DFT results

[vdW-DF-cx] monoclinic CoHf₂Si₂ (C2/m, #12): theoretical band gap = 0.00 eV
[DFT-HSE06] triclinic C₁₁H₁₀AuCl₄N (P1̄, #2): theoretical band gap = 1.76 eV